DFT results

rhombohedral Mg₄MnO₅ (No. 166) was studied in r2SCAN+U, where its density equals 4.00 g/cm³ and its energy above competing phases equals 11 meV/atom.
Within r2SCAN+rVV10, rhombohedral CdZr₃Se₃S₄ (No. 148) is found to have a density of 4.51 g/cm³, an energy above competing phases of 54 meV/atom and a cohesive energy of 5.09 eV/atom.